Calculated properties

Fe$_2$Co$_{13}$ intermetallic (I4/mmm, tetragonal) was studied in r2SCAN, where its D$_{calc}$ equals 8.76 g/cm³, its energy of cohesion equals 4.78 eV atom⁻¹ and its DOS(E$_F$) equals 0.76 per eV per atom.